MoBO3 (R-3c) was studied in r2SCAN, quasi-harmonic to first order, at constant pressure, with the electrons' part, if any, where its heat capacity at constant pressure at 300 K by r2SCAN equals 78.0 J/(mol K). AgCuAl2S4 (I-4) was studied in r2SCAN, quasi-harmonic to first order, at constant pressure, with the electrons' part, if any, where its heat capacity at constant pressure at 300 K by r2SCAN equals 176.0 J/(mol K).